Simulation summary

Formula, Symmetry, Method, Result
C12H6O2S2, P21/c, r2SCAN+rVV10, second-order elastic constant C44 7.2 GPa; second-order elastic constant C55 13.6 GPa; second-order elastic constant C66 2.1 GPa; second-order elastic constant C15 8.3 GPa; second-order elastic constant C25 -1.8 GPa; second-order elastic constant C35 1.0 GPa
ordered CdTe0.5Se0.5, R3m, r2SCAN+rVV10 and r2SCAN, second-order elastic constant C11 70.5 GPa; second-order elastic constant C12 37.6 GPa; second-order elastic constant C13 34.0 GPa; second-order elastic constant C33 74.9 GPa; second-order elastic constant C44 11.7 GPa; second-order elastic constant C14 -5.9 GPa
C24H24N6O8S2Zn, P-1, r2SCAN+rVV10, second-order elastic constant C45 -5.9 GPa; second-order elastic constant C46 1.5 GPa; second-order elastic constant C56 -4.2 GPa
Ni2Mn3Fe(PO4)6, P1, r2SCAN+U, second-order elastic constant C45 -2.8 GPa; second-order elastic constant C46 -0.1 GPa; second-order elastic constant C56 24.6 GPa
Mn6O7F5, Cm, r2SCAN+U, second-order elastic constant C11 170 GPa; second-order elastic constant C12 56.6 GPa; second-order elastic constant C13 103 GPa; second-order elastic constant C22 449 GPa; second-order elastic constant C23 74.5 GPa; second-order elastic constant C33 207 GPa
FeSnSbO6, P42nm, r2SCAN+U, second-order elastic constant C11 263 GPa; second-order elastic constant C12 174 GPa; second-order elastic constant C13 149 GPa; second-order elastic constant C33 436 GPa; second-order elastic constant C44 104 GPa; second-order elastic constant C66 201 GPa
Ni3Sb2Te2, Cm, r²SCAN, second-order elastic constant C46 1.1 GPa
TiSiTe6, C2/m, r2SCAN+rVV10, second-order elastic constant C46 -3.7 GPa
rubidium triborate, P212121, r²SCAN, second-order elastic constant C44 39.8 GPa; second-order elastic constant C55 24.6 GPa; second-order elastic constant C66 16.9 GPa
C10H12MnN2O6, C2/c, r2SCAN+rVV10, second-order elastic constant C44 32.2 GPa; second-order elastic constant C55 4.2 GPa; second-order elastic constant C66 4.6 GPa; second-order elastic constant C15 -1.3 GPa; second-order elastic constant C25 -5.7 GPa; second-order elastic constant C35 -7.6 GPa
C12H7ClFN3, P-1, r2SCAN+rVV10, second-order elastic constant C24 0.9 GPa; second-order elastic constant C25 -1.2 GPa; second-order elastic constant C26 1.3 GPa; second-order elastic constant C34 -11.1 GPa; second-order elastic constant C35 5.1 GPa; second-order elastic constant C36 -3.5 GPa
Ba2AgBiO6, C2/m, r²SCAN, second-order elastic constant C46 -14.2 GPa